DFT results

When the point defect Mn_Hf in a-O0.6667Hf0.3333 (site-averaged) is calculated with r2SCAN meta-GGA (remark: the same calculation in HSE06 failed its lab check; a learned potential made the glass), the transition level above valence band (+1/0) is 0.32 eV, the transition level above valence band (0/-1) is 1.51 eV and the transition level above valence band (-1/-2) is 2.42 eV. We ran HSE06 hybrid DFT on the point defect Si_Al in CuHg2AlSe4 (space group No. 82) and found that its transition level above valence band (+1/0) is 0.87 eV and its transition level below conduction band (+1/0) is 0.00 eV. When the point defect Al_Hf in perovskite SrHfS3 is calculated with r2SCAN with HSE06 band edges (remark: further charges may be stable), the transition level above valence band (+3/-1) is 0.70 eV and the transition level below conduction band (+3/-1) is 1.63 eV. We ran DD-RSH-CAM on the point defect Ru_i in cubic Sc2O3 (space group No. 206) (remark: further charges may be stable) and found that its transition level above valence band (+1/0) is 5.74 eV and its transition level below conduction band (+1/0) is 1.55 eV. When the point defect Te_Zn in ZnTe (space group No. 216) is calculated with DD-RSH-CAM, the transition level above valence band (+2/+1) is 0.35 eV, the transition level below conduction band (+2/+1) is 2.46 eV, the transition level above valence band (+1/0) is 0.73 eV, the transition level below conduction band (+1/0) is 2.08 eV, the transition level above valence band (0/-1) is 1.67 eV and the transition level below conduction band (0/-1) is 1.14 eV. When Hg on Mg's site in MgHgO2 (space group R-3m) is calculated with r2SCAN with HSE06 band edges, the transition level above valence band (+2/+1) is 0.45 eV, the transition level below conduction band (+2/+1) is 2.76 eV, the transition level above valence band (+1/0) is 1.03 eV and the transition level below conduction band (+1/0) is 2.18 eV. When the point defect V_P in CaIn2P2 (space group No. 194) is calculated with HSE06 hybrid DFT, the transition level above valence band (+1/0) is 0.31 eV, the transition level below conduction band (+1/0) is 0.80 eV, the transition level above valence band (0/-1) is 0.46 eV, the transition level below conduction band (0/-1) is 0.66 eV, the transition level above valence band (-1/-2) is 1.02 eV and the transition level below conduction band (-1/-2) is 0.09 eV. When the point defect Ti_Al in a-Al0.5N0.5 (site-averaged) is calculated with HSE06 hybrid DFT (remark: this method failed its lab check in oxides; a learned potential made the glass), the transition level above valence band (+1/0) is 2.53 eV and the transition level below conduction band (+1/0) is 0.98 eV.